Simulation summary

According to r2SCAN meta-GGA, K<sub>2</sub>HgZn<sub>2</sub>H<sub>6</sub> (P-1, no. 2) has a ΔE(VB1–VB2) of 0.43 eV.
At the r2SCAN+rVV10 level, Tl3SmBi2Se6 (C2/m) shows a ΔE(VB1–VB2) of 0.75 eV.